compound, space group, functional, mixing energy relative to CaP₂N₄ and CaAs₂N₄ in the Cc structure [meV/atom]
monoclinic CaAsPN₄, "Cc, monoclinic", BEEF-vdW, 14.38